Crystal; Space group; System; Functional; Remark; Result; expt.
zinc-blende CuI; -; -; r²SCAN+rVV10; -; "energy above the hull (EAH) 26 meV atom⁻¹; atomization energy per atom 2.96 eV per atom; mass per unit volume 5.91 g/cc; spin-orbit-corrected formation energy per atom -0.152 eV per atom"; cohesive energy = 2.65 eV per atom, density = 5.67 g/cm³ (cubic, 298 K), formation enthalpy = -68 kJ/mol (zincblende)
Ti2PaO6; P-31m; -; HSE06; -; calculated Eg 1.30 eV; -
YCeO2Te; I4mm; -; r2SCAN; -; "Nv at 300 K 9.7e+20 cm^-3; energy separation to the next valence band of the same spin 1.18 eV; energy separation between the spin-up and spin-down valence-band maxima 1.24 eV"; -
baddeleyite (ZrO2); -; complex of a Cl-for-O substitution and a Mg-for-Zr substitution; PBE0; the host may rearrange around Cl_O–Mg_Zr(+1); "(3+/+) level relative to the valence band maximum 1.04 eV; (+/-) level relative to the valence band maximum 1.58 eV"; -
KAlSe2; I4/mcm; -; PBEsol; -; formation enthalpy -1.10 eV per atom; -
RbNiPu2S4; Cmcm; -; r2SCAN; -; "Ni-site μ_spin magnitude (incl. SOC) 0.82 μ_B; Pu-site μ_spin magnitude (incl. SOC) 4.50 μ_B; total spin magnetization with SOC 8.72 μB per formula unit"; -
NbZrSi; I4/mmm; -; r2SCAN; -; "unscreened Drude plasma energy 4.46 eV; minimum unscreened ħω_p over polarizations 3.49 eV; lowest-energy plasmon 18.05 eV; solar energy absorption of an opaque layer 42 %; fraction of daylight transmitted by a 10-nm-thick film 20 %; hyperbolic spectral bandwidth Δ(ħω) 0.00 eV"; -
Cu2K4SbAs; Amm2; -; r²SCAN+rVV10; -; "upper limit of the phonon spectrum 286 cm⁻¹; highest zone-center longitudinal optical phonon frequency 286 cm⁻¹; phonon band center 113 cm⁻¹; Debye temp. (from avg. phonon frequency) 216 K; largest phonon band gap 71 cm⁻¹; zero-point energy 20.9 meV atom⁻¹"; -